{"formula": "cubic Ba₃Ir₄Zn₄", "sg": "#217", "xc": "DFT-r2SCAN", "plasmonic figure of merit −ε′/ε″ at 633 nm": 0.42, "solar absorptance α_s (opaque) [%]": 42, "daylight transmission at 10 nm thickness [%]": 30, "mean imaginary part of the interband dielectric function from 800 to 2500 nm": 37}